Simulation summary

[r2SCAN+rVV10] CeAgBr4 (No. 10): magnetization = 0.062 T
[r²SCAN] ZrFe2Pd8 (No. 12): magnetization = 0.53 T, spin polarization at the Fermi level = -21 %